Calculated properties

formula & space group & functional & result \\
\hline
hexagonal LaPd2Ga3 & P6/mmm, No. 191 & DFT-r2SCAN & unit cell volume (Z = 1) 110.6 Å³; volume per atom 18.43 Å³ \\
monoclinic CuCrTeO6 & P2_1, No. 4 & r2SCAN+U & unit cell volume 189.2 Å³; number of formula units Z 2; volume per atom 10.51 Å³ \\